{"compound": "spinel magnesium orthogermanate", "system": "ε_biax = +2% in the (110) plane", "method": "DFT-PBEsol", "ε(0)": 8.9}
{"compound": "Ba2 O6 Ti1 Zr1", "space_group": "Fm-3m", "system": "under an applied pressure of 20 GPa", "method": "DFT-PBE", "remark": "doubtful", "ε(0)": 47.9}
{"compound": "Zr4Co4Bi3Sb", "space_group": "P-43m", "method": "DFT-PBE", "remark": "doubtful", "ε(0)": 29.9}
{"compound": "Ba1 F2 O5 P2", "space_group": "C2", "method": "DFT (LDA)", "ε(0)": 7.9}
{"compound": "Ba2 Ce1 O6 Ti1", "space_group": "C2/m", "method": "DFT (r2SCAN)", "ε(0)": 82.2}
{"compound": "Cd1 Mg2 O5 Zn2", "space_group": "Imm2", "method": "DFT-PBEsol", "remark": "doubtful", "ε(0)": 8.9}
{"compound": "aluminium phosphate (AlPO4)", "space_group": "I-4", "system": "ε_biax = -1% in the (001) plane", "method": "DFT-PBEsol", "ε(0)": 3.9, "experiment": "unstrained AlPO4 (phase not stated): static permittivity = 3 (microwave dielectric ceramic)"}
{"compound": "Ba2 K4 O1 Sb2", "space_group": "I4/mmm", "method": "DFT (r2SCAN)", "ε(0)": 38.4}